Calculated properties

| Compound | Space group | System | Functional | Remark | Result |
|---|---|---|---|---|---|
| Ba₂Pt₃O₈ | #12 | electron transport | r²SCAN + spin-orbit coupling | The undoped crystal's own electrons and holes change the coefficient by 10 μV/K or more up to 10¹⁸ per cm³ at 900 K, and the second set's often at heavier doping and lower temperature too. Those values hang on the gap, and on giving electrons and holes the same relaxation time. r2SCAN usually makes a gap too narrow. HSE06 gives these bands a gap of 2.56 eV | Seebeck coefficient at 900 K (doping 1e+18 per cm³) -333 μV/K; Seebeck coefficient at 900 K (doping 1e+19 per cm³) -580 μV/K; Seebeck coefficient at 900 K (doping 1e+20 per cm³) -390 μV/K; Seebeck coefficient at 900 K (doping 1e+21 per cm³) -190 μV/K |
| HoNbO4 | C2/c | holes | r²SCAN + spin-orbit coupling | - | Seebeck coefficient at 900 K (doping 1e+18 per cm³) 809 μV/K; Seebeck coefficient at 900 K (doping 1e+19 per cm³) 611 μV/K; Seebeck coefficient at 900 K (doping 1e+20 per cm³) 414 μV/K; Seebeck coefficient at 900 K (doping 1e+21 per cm³) 225 μV/K |
| rutile magnesium fluoride | #136 | electron transport | HSE06 + spin-orbit coupling | - | Seebeck coefficient at 900 K (doping 1e+18 per cm³) -555 μV/K; Seebeck coefficient at 900 K (doping 1e+19 per cm³) -358 μV/K; Seebeck coefficient at 900 K (doping 1e+20 per cm³) -173 μV/K |
| Ca₆Si₂NF | #225 | electron transport | HSE06 + spin-orbit coupling | - | Seebeck coefficient at 900 K (doping 1e+18 per cm³) -221 μV/K; Seebeck coefficient at 900 K (doping 1e+19 per cm³) -321 μV/K; Seebeck coefficient at 900 K (doping 1e+20 per cm³) -156 μV/K |
| hafnium disulfide | #166 | mobile holes (h⁺) | HSE06 + spin-orbit coupling | - | Seebeck coefficient at 900 K (doping 1e+18 per cm³) 722 μV/K; Seebeck coefficient at 900 K (doping 1e+19 per cm³) 524 μV/K; Seebeck coefficient at 900 K (doping 1e+20 per cm³) 326 μV/K; Seebeck coefficient at 900 K (doping 1e+21 per cm³) 140 μV/K |
| YTeO₃(NO₃) | #64 | electron transport | r²SCAN + spin-orbit coupling | The electrons are so heavy that they may hop rather than move in bands, which the calculation assumes | Seebeck coefficient at 900 K (doping 1e+18 per cm³) -815 μV/K; Seebeck coefficient at 900 K (doping 1e+19 per cm³) -617 μV/K; Seebeck coefficient at 900 K (doping 1e+20 per cm³) -418 μV/K; Seebeck coefficient at 900 K (doping 1e+21 per cm³) -217 μV/K |
| BaSnO₂ | #14 | electron transport | r²SCAN + spin-orbit coupling | - | Seebeck coefficient at 900 K (doping 1e+18 per cm³) -634 μV/K; Seebeck coefficient at 900 K (doping 1e+19 per cm³) -436 μV/K; Seebeck coefficient at 900 K (doping 1e+20 per cm³) -246 μV/K; Seebeck coefficient at 900 K (doping 1e+21 per cm³) -87 μV/K |
| Mg(H₂PO₄)₂·2H₂O | #14 | mobile holes (h⁺) | r²SCAN + spin-orbit coupling | The holes are so heavy that they may hop rather than move in bands, which the calculation assumes | Seebeck coefficient at 900 K (doping 1e+18 per cm³) 843 μV/K; Seebeck coefficient at 900 K (doping 1e+19 per cm³) 645 μV/K; Seebeck coefficient at 900 K (doping 1e+20 per cm³) 446 μV/K; Seebeck coefficient at 900 K (doping 1e+21 per cm³) 245 μV/K |
| BaAl₂Si₂ | #62 | mobile holes (h⁺) | HSE06 + spin-orbit coupling | - | Seebeck coefficient at 900 K (doping 1e+18 per cm³) -10 μV/K; Seebeck coefficient at 900 K (doping 1e+19 per cm³) -7 μV/K; Seebeck coefficient at 900 K (doping 1e+20 per cm³) 21 μV/K; Seebeck coefficient at 900 K (doping 1e+21 per cm³) 69 μV/K |
| BTe | R-3m | holes | HSE06 + spin-orbit coupling | - | Seebeck coefficient at 900 K (doping 1e+18 per cm³) 606 μV/K; Seebeck coefficient at 900 K (doping 1e+19 per cm³) 408 μV/K; Seebeck coefficient at 900 K (doping 1e+20 per cm³) 214 μV/K; Seebeck coefficient at 900 K (doping 1e+21 per cm³) 62 μV/K |
| CuSnSeF | P4/nmm | holes | r²SCAN + spin-orbit coupling | The undoped crystal's own electrons and holes change the coefficient by 10 μV/K or more up to 10¹⁸ per cm³ at 600 K and up to 10¹⁹ at 900 K, and the second set's often at heavier doping and lower temperature too. Those values, of which some even have their sign reversed, hang on the gap, and on giving electrons and holes the same relaxation time. r2SCAN usually makes a gap too narrow. HSE06 gives these bands a gap of 1.23 eV | Seebeck coefficient at 900 K (doping 1e+18 per cm³) -72 μV/K; Seebeck coefficient at 900 K (doping 1e+19 per cm³) 418 μV/K; Seebeck coefficient at 900 K (doping 1e+20 per cm³) 352 μV/K; Seebeck coefficient at 900 K (doping 1e+21 per cm³) 157 μV/K |
| Bi(HSeO₃)(SeO₃) | #36 | electron transport | r²SCAN + spin-orbit coupling | - | Seebeck coefficient at 900 K (doping 1e+18 per cm³) -691 μV/K; Seebeck coefficient at 900 K (doping 1e+19 per cm³) -492 μV/K; Seebeck coefficient at 900 K (doping 1e+20 per cm³) -297 μV/K; Seebeck coefficient at 900 K (doping 1e+21 per cm³) -119 μV/K |
| Ag6TaVS8 | P-4m2 | holes | r²SCAN + spin-orbit coupling | The undoped crystal's own electrons and holes change the coefficient by 10 μV/K or more up to 10¹⁸ per cm³ at 900 K, and the second set's often at heavier doping and lower temperature too. Those values hang on the gap, and on giving electrons and holes the same relaxation time. r2SCAN usually makes a gap too narrow. HSE06 gives these bands a gap of 1.84 eV | Seebeck coefficient at 900 K (doping 1e+18 per cm³) 587 μV/K; Seebeck coefficient at 900 K (doping 1e+19 per cm³) 527 μV/K; Seebeck coefficient at 900 K (doping 1e+20 per cm³) 336 μV/K; Seebeck coefficient at 900 K (doping 1e+21 per cm³) 147 μV/K |
| YScTeO₆ | #163 | mobile holes (h⁺) | r²SCAN + spin-orbit coupling | The holes are so heavy that they may hop rather than move in bands, which the calculation assumes | Seebeck coefficient at 900 K (doping 1e+18 per cm³) 895 μV/K; Seebeck coefficient at 900 K (doping 1e+19 per cm³) 697 μV/K; Seebeck coefficient at 900 K (doping 1e+20 per cm³) 499 μV/K; Seebeck coefficient at 900 K (doping 1e+21 per cm³) 300 μV/K |
| Ag₂SeF₆ | #12 | electron transport | r²SCAN + spin-orbit coupling | - | Seebeck coefficient at 900 K (doping 1e+18 per cm³) -772 μV/K; Seebeck coefficient at 900 K (doping 1e+19 per cm³) -574 μV/K; Seebeck coefficient at 900 K (doping 1e+20 per cm³) -378 μV/K; Seebeck coefficient at 900 K (doping 1e+21 per cm³) -194 μV/K |
| Ca₆TeSe₅ | #12 | electron transport | r²SCAN + spin-orbit coupling | - | Seebeck coefficient at 900 K (doping 1e+18 per cm³) -636 μV/K; Seebeck coefficient at 900 K (doping 1e+19 per cm³) -438 μV/K; Seebeck coefficient at 900 K (doping 1e+20 per cm³) -244 μV/K; Seebeck coefficient at 900 K (doping 1e+21 per cm³) -84 μV/K |
| chalcopyrite GaAlN₂ | - | electron transport | HSE06 + spin-orbit coupling | - | Seebeck coefficient at 900 K (doping 1e+18 per cm³) -487 μV/K; Seebeck coefficient at 900 K (doping 1e+19 per cm³) -294 μV/K; Seebeck coefficient at 900 K (doping 1e+20 per cm³) -150 μV/K |
| RbZn₂(BO₃)Cl₂ | #155 | mobile holes (h⁺) | HSE06 + spin-orbit coupling | - | Seebeck coefficient at 900 K (doping 1e+18 per cm³) 761 μV/K; Seebeck coefficient at 900 K (doping 1e+19 per cm³) 563 μV/K; Seebeck coefficient at 900 K (doping 1e+20 per cm³) 364 μV/K; Seebeck coefficient at 900 K (doping 1e+21 per cm³) 165 μV/K |
| calcium hexafluorosilicate | #225 | mobile holes (h⁺) | r²SCAN + spin-orbit coupling | The holes are so heavy that they may hop rather than move in bands, which the calculation assumes | Seebeck coefficient at 900 K (doping 1e+18 per cm³) 917 μV/K; Seebeck coefficient at 900 K (doping 1e+19 per cm³) 719 μV/K; Seebeck coefficient at 900 K (doping 1e+20 per cm³) 520 μV/K; Seebeck coefficient at 900 K (doping 1e+21 per cm³) 322 μV/K |
| Ca2Pd2Ge | Fdd2 | electrons | r²SCAN + spin-orbit coupling | The undoped crystal's own electrons and holes change the coefficient by 10 μV/K or more up to 10²¹ per cm³ at 300 K, up to 10²¹ at 600 K and up to 10²¹ at 900 K, and the second set's often at heavier doping and lower temperature too. Those values hang on the overlap, and on giving electrons and holes the same relaxation time. HSE06 gives these bands no gap | Seebeck coefficient at 900 K (doping 1e+18 per cm³) -1 μV/K; Seebeck coefficient at 900 K (doping 1e+19 per cm³) -1 μV/K; Seebeck coefficient at 900 K (doping 1e+20 per cm³) -4 μV/K; Seebeck coefficient at 900 K (doping 1e+21 per cm³) -24 μV/K |
| La₃AsS₆ | #36 | mobile holes (h⁺) | HSE06 + spin-orbit coupling | - | Seebeck coefficient at 900 K (doping 1e+18 per cm³) 719 μV/K; Seebeck coefficient at 900 K (doping 1e+19 per cm³) 520 μV/K; Seebeck coefficient at 900 K (doping 1e+20 per cm³) 322 μV/K; Seebeck coefficient at 900 K (doping 1e+21 per cm³) 124 μV/K |
| thorium germanate | #141 | mobile holes (h⁺) | HSE06 + spin-orbit coupling | - | Seebeck coefficient at 900 K (doping 1e+18 per cm³) 814 μV/K; Seebeck coefficient at 900 K (doping 1e+19 per cm³) 615 μV/K; Seebeck coefficient at 900 K (doping 1e+20 per cm³) 417 μV/K; Seebeck coefficient at 900 K (doping 1e+21 per cm³) 217 μV/K |
| Sr8Sb4OF2 | I4/mmm | holes | r²SCAN + spin-orbit coupling | - | Seebeck coefficient at 900 K (doping 1e+18 per cm³) 579 μV/K; Seebeck coefficient at 900 K (doping 1e+19 per cm³) 386 μV/K; Seebeck coefficient at 900 K (doping 1e+20 per cm³) 205 μV/K; Seebeck coefficient at 900 K (doping 1e+21 per cm³) 92 μV/K |
| NaBrO3 | P213 | electrons | r²SCAN + spin-orbit coupling | - | Seebeck coefficient at 900 K (doping 1e+18 per cm³) -847 μV/K; Seebeck coefficient at 900 K (doping 1e+19 per cm³) -649 μV/K; Seebeck coefficient at 900 K (doping 1e+20 per cm³) -450 μV/K; Seebeck coefficient at 900 K (doping 1e+21 per cm³) -252 μV/K |
| K2S | Fm-3m | electrons | r²SCAN + spin-orbit coupling | - | Seebeck coefficient at 900 K (doping 1e+18 per cm³) -512 μV/K; Seebeck coefficient at 900 K (doping 1e+19 per cm³) -316 μV/K; Seebeck coefficient at 900 K (doping 1e+20 per cm³) -139 μV/K |
| InNbO4 | C2/m | electrons | r²SCAN + spin-orbit coupling | - | Seebeck coefficient at 900 K (doping 1e+18 per cm³) -805 μV/K; Seebeck coefficient at 900 K (doping 1e+19 per cm³) -606 μV/K; Seebeck coefficient at 900 K (doping 1e+20 per cm³) -408 μV/K; Seebeck coefficient at 900 K (doping 1e+21 per cm³) -207 μV/K |
| LiYSe₂ | #166 | mobile holes (h⁺) | HSE06 + spin-orbit coupling | - | Seebeck coefficient at 900 K (doping 1e+18 per cm³) 667 μV/K; Seebeck coefficient at 900 K (doping 1e+19 per cm³) 469 μV/K; Seebeck coefficient at 900 K (doping 1e+20 per cm³) 276 μV/K; Seebeck coefficient at 900 K (doping 1e+21 per cm³) 111 μV/K |
| ilmenite NaSbO3 | R-3 | holes | HSE06 + spin-orbit coupling | The holes are so heavy that they may hop rather than move in bands, which the calculation assumes | Seebeck coefficient at 900 K (doping 1e+18 per cm³) 944 μV/K; Seebeck coefficient at 900 K (doping 1e+19 per cm³) 746 μV/K; Seebeck coefficient at 900 K (doping 1e+20 per cm³) 548 μV/K; Seebeck coefficient at 900 K (doping 1e+21 per cm³) 350 μV/K |
| Bi₃O₂S₃ | #139 | mobile holes (h⁺) | r²SCAN + spin-orbit coupling | The undoped crystal's own electrons and holes change the coefficient by 10 μV/K or more up to 10¹⁹ per cm³ at 300 K, up to 10²⁰ at 600 K and up to 10²¹ at 900 K, and the second set's often at heavier doping and lower temperature too. Those values, of which some even have their sign reversed, hang on the gap, and on giving electrons and holes the same relaxation time. r2SCAN usually makes a gap too narrow. HSE06 gives these bands a gap of 0.36 eV | Seebeck coefficient at 900 K (doping 1e+18 per cm³) -80 μV/K; Seebeck coefficient at 900 K (doping 1e+19 per cm³) -74 μV/K; Seebeck coefficient at 900 K (doping 1e+20 per cm³) -5 μV/K; Seebeck coefficient at 900 K (doping 1e+21 per cm³) 127 μV/K |
| 1T-tin disulfide | - | mobile holes (h⁺) | HSE06 + spin-orbit coupling | - | Seebeck coefficient at 900 K (doping 1e+18 per cm³) 865 μV/K; Seebeck coefficient at 900 K (doping 1e+19 per cm³) 667 μV/K; Seebeck coefficient at 900 K (doping 1e+20 per cm³) 469 μV/K; Seebeck coefficient at 900 K (doping 1e+21 per cm³) 274 μV/K |
| MgHg₃Te₄ | #215 | mobile holes (h⁺) | r²SCAN + spin-orbit coupling | The undoped crystal's own electrons and holes change the coefficient by 10 μV/K or more up to 10¹⁸ per cm³ at 300 K, up to 10¹⁹ at 600 K and up to 10¹⁹ at 900 K, and the second set's often at heavier doping and lower temperature too. Those values, of which some even have their sign reversed, hang on the gap, and on giving electrons and holes the same relaxation time. r2SCAN usually makes a gap too narrow. HSE06 gives these bands a gap of 0.48 eV | Seebeck coefficient at 900 K (doping 1e+18 per cm³) -80 μV/K; Seebeck coefficient at 900 K (doping 1e+19 per cm³) 106 μV/K; Seebeck coefficient at 900 K (doping 1e+20 per cm³) 224 μV/K; Seebeck coefficient at 900 K (doping 1e+21 per cm³) 93 μV/K |
| ZnTaO₃ | #2 | mobile holes (h⁺) | r²SCAN + spin-orbit coupling | - | Seebeck coefficient at 900 K (doping 1e+18 per cm³) 712 μV/K; Seebeck coefficient at 900 K (doping 1e+19 per cm³) 514 μV/K; Seebeck coefficient at 900 K (doping 1e+20 per cm³) 317 μV/K; Seebeck coefficient at 900 K (doping 1e+21 per cm³) 138 μV/K |